According to DFT (r2SCAN), the (100) surface of Pd2ZrGa (Fm-3m) (ending in half a plane of Pd over ZrGa) has a tensile surface stress averaged over directions of 2.5 N/m.

At the r2SCAN+rVV10 level, a monoclinic ordered Bi$_2$Se$_{0.5}$S$_{2.5}$(001) slab (No. 12) (terminated by half a layer of S over S and Bi) shows a tensile surface stress averaged over directions of 0.0 N/m.